DFT results

Task: estimate the HSE06 hybrid DFT result for CsAl(SeO4)2 [C2/m].
Answer: calculated band-gap energy 5.62 eV

Q: What does HSE06 hybrid DFT give for CH6O8P2Pu [P2_1/c]?
A: The calculated band-gap energy is 3.31 eV.

Q: What does HSE06 hybrid DFT give for MgPtTeO6 [P-31c]?
A: The calculated band-gap energy is 4.00 eV.

Task: estimate the r2SCAN meta-GGA result for Sr2YPd4Sb3 [P-4m2].
Answer: calculated band-gap energy 0.00 eV

Task: estimate the HSE06 hybrid DFT result for CuV4Te8 [F-43m].
Answer: calculated band-gap energy 0.00 eV

Q: What does HSE06 hybrid DFT give for SnTaTe2 [P6_3/mmc]?
A: The calculated band-gap energy is 0.00 eV.

Task: estimate the DFT-LDA result for rock salt indium(III) phosphide [Fm-3m] (+2.4% uniaxial strain along [110]).
Answer: calculated band-gap energy 0.00 eV
As measured, InP (phase not stated) has a band gap of 1.35 eV (direct, unstrained).

Task: estimate the r2SCAN meta-GGA result for Pb2PtO4 [Pbam].
Answer: calculated band-gap energy 0.71 eV

Q: What does HSE06 hybrid DFT give for niobium mononitride [Pm-3m]?
A: The calculated band-gap energy is 0.00 eV.
When NbN (δ, cubic, Fm-3m) is measured, the band gap is 0 eV (a metal, no gap).

Task: estimate the HSE06 hybrid DFT result for Zr3MoRu2 [P4/mmm].
Answer: calculated band-gap energy 0.00 eV

Q: What does WC give for CaZn2O3 [I-4m2]?
A: The calculated band-gap energy is 1.40 eV.

Q: What does r2SCAN meta-GGA give for Mg8Pd2Ag [C2/m]?
A: The calculated band-gap energy is 0.00 eV.

Task: estimate the HSE06 hybrid DFT result for Cs2CdI2Cl2 [I4/mmm].
Answer: calculated band-gap energy 3.41 eV

Task: estimate the HSE06 hybrid DFT result for Rb2Cd5As4 [Cmcm].
Answer: calculated band-gap energy 0.40 eV

Task: estimate the r2SCAN meta-GGA result for RhPtAl2 [I4/mmm].
Answer: calculated band-gap energy 0.00 eV

Task: estimate the evGW0@r2SCAN result for SrCaO2 [P4/mmm].
Answer: calculated band-gap energy 5.99 eV

Task: estimate the r2SCAN meta-GGA result for Ba2MnNbS6 [Fm-3m].
Answer: calculated band-gap energy 0.00 eV

Task: estimate the HSE06 hybrid DFT result for a random solid solution of Sc2S1.9Se1.1 [Fddd].
Answer: calculated band-gap energy 1.72 eV

Task: estimate the HSE06 hybrid DFT result for BaSrRhO4 [I4mm].
Answer: calculated band-gap energy 0.00 eV

Q: What does HSE06 hybrid DFT give for RbSc(SO4)2 [P-3m1]?
A: The calculated band-gap energy is 6.19 eV.

Q: What does HISS give for Mo2Ag2Cu [I4mm] (+2.4% uniaxial strain along [001], other dimensions held)?
A: The calculated band-gap energy is 0.00 eV.

Q: What does HSE06 hybrid DFT give for NiVSe3 [Ama2]?
A: The calculated band-gap energy is 0.00 eV.

Q: What does HSE06 hybrid DFT give for BeVSi2O6 [C2/c]?
A: The calculated band-gap energy is 3.98 eV.

Q: What does HISS give for MgTiCl6 [P-3]?
A: The calculated band-gap energy is 3.61 eV.